Calculated properties

According to r2SCAN+rVV10 and r2SCAN, Sr₂Ca₂As₂O (I4/mmm, no. 139) has an electron Fröhlich coupling constant of 1.07, an e⁻ polaron binding energy of 34 meV, a polaron effective mass m*_p (electron) of 0.33 m₀, a Fröhlich polaron coupling constant for holes of 1.61 and a hole polaron binding energy of 51 meV.

According to LDA (VWN), Co₇In (Fm3̄m, no. 225) (keeping the Rh₇In lattice) has a net magnetic moment μ of 1.44 μB per atom.

According to r2SCAN+rVV10, Cs₂Ac₂PaS₆ (C2/m, no. 12) has a net magnetic moment μ of 0.09 μB per atom.

According to DFT (LDA), MgPt₂Ni (Cmmm, no. 65) has an average DOS within approximately ±0.2 eV of the Fermi level of 1.021 states/eV per atom, an average electron speed at the Fermi level of 3.463 10⁵ m/s and a maximum local spin moment of 0.000 μB.

At the DFT-r2SCAN level, Sc3CS2 (C2/m) shows a free-carrier plasma energy without interband screening of 4.00 eV, a minimum Drude plasma frequency over polarization directions of 3.42 eV, a lowest plasmon energy ħω_pl of 1.42 eV, an extent of the optically clear region above the plasmon energy of 0.00 eV, a solar absorptance α_s (opaque) of 62 % and a visible transmittance T_vis at a film thickness of 10 nm of 58 %.

According to PBEsol+SOC, YTiBr₂Cl₄ (P1, no. 1) has a maximum local spin moment of 0.853 μB and a magnitude of the largest atomic orbital magnetic moment of 0.060 μB.

At the DFT-r2SCAN level, Sr₂Ga₃ (Cmcm, no. 63) shows a transport spin polarisation P_t (negative for minority spin) of 0.00 %, an ω_p,min over all directions of 1.64 eV, a free-carrier plasma frequency along the direction where it is highest of 3.65 eV, a ρλ product of 27.3 10⁻¹⁶ Ω m², a ρλ along the best axis of 16.8 10⁻¹⁶ Ω m² and a ρλ figure of merit along the least favorable axis of 67.7 10⁻¹⁶ Ω m².

According to an estimate of Ce³⁺'s light (r2SCAN+U ΔSCF and a learned potential's force constants), orthorhombic CaHfO₃ (Pnma, no. 62) has an estimated Stokes shift for trivalent cerium of 0.55 eV and an est. emission FWHM per band (Ce³⁺ doublet, 300 K) of 297 meV.